Calculated properties

r2SCAN predicts that NaZnSiO₃(OH) in P2₁2₁2₁ (remark: signs depend on the cell's orientation) has a lattice contribution to the linear electro-optic coefficient r52 of 0.00 pm/V, a lattice contribution to the linear electro-optic coefficient r63 of -0.08 pm/V and a lattice contribution to the linear electro-optic coefficient r41 of -0.06 pm/V.
r2SCAN and r2SCAN+rVV10 gives W₂MoSe₆ in P3m1 (remark: signs depend on the cell's orientation) a lattice contribution to the linear electro-optic coefficient r33 of -0.02 pm/V, a lattice contribution to the linear electro-optic coefficient r51 of 0.00 pm/V, a lattice contribution to the linear electro-optic coefficient r13 of 0.00 pm/V and a lattice contribution to the linear electro-optic coefficient r22 of 0.04 pm/V.
r2SCAN predicts that Na₅Er₄Si₄O₁₆F in I4̄ (remark: signs depend on the cell's orientation) has a lattice contribution to the linear electro-optic coefficient r63 of 0.21 pm/V, a lattice contribution to the linear electro-optic coefficient r41 of 0.20 pm/V and a lattice contribution to the linear electro-optic coefficient r51 of -0.02 pm/V.
r2SCAN gives chalcopyrite Ga₀.₅Al₀.₅P (remark: signs depend on the cell's orientation) a lattice contribution to the linear electro-optic coefficient r41 of 0.48 pm/V and a lattice contribution to the linear electro-optic coefficient r63 of 0.48 pm/V.
r2SCAN predicts that Mg₂VN₃ in Cmc2₁ (remark: signs depend on the cell's orientation) has a lattice contribution to the linear electro-optic coefficient r33 of 0.96 pm/V, a lattice contribution to the linear electro-optic coefficient r23 of -1.16 pm/V, a lattice contribution to the linear electro-optic coefficient r42 of -0.63 pm/V, a lattice contribution to the linear electro-optic coefficient r13 of 0.10 pm/V and a lattice contribution to the linear electro-optic coefficient r51 of 0.20 pm/V.
r2SCAN predicts that CaMo2O7 in P21 (remark: signs depend on the cell's orientation) has a lattice contribution to the linear electro-optic coefficient r61 of 0.98 pm/V, a lattice contribution to the linear electro-optic coefficient r43 of -0.84 pm/V, a lattice contribution to the linear electro-optic coefficient r12 of 0.53 pm/V, a lattice contribution to the linear electro-optic coefficient r63 of 0.55 pm/V, a lattice contribution to the linear electro-optic coefficient r22 of 0.47 pm/V and a lattice contribution to the linear electro-optic coefficient r41 of -0.43 pm/V.